DFT results

When tetragonal ClTeY (P4/nmm) is calculated with r2SCAN, the unit cell volume is 153.0 Å³, the number of atoms in the cell is 6 and the volume per atom is 25.50 Å³.
When TiPdGe (P-62m) is calculated with CHGNet 0.3.0 (machine-learned potential), the unit cell volume is 143.0 Å³, the number of formula units Z is 3 and the volume per atom is 15.88 Å³.
We ran SG4 on cubic AuLi (P2_13) and found that its unit cell volume is 118.2 Å³, its number of formula units Z is 4 and its volume per atom is 14.78 Å³.
We ran LDA on tetragonal Ag2SrTe2 (I4/mmm) and found that its unit cell volume (Z = 2) is 258.1 Å³.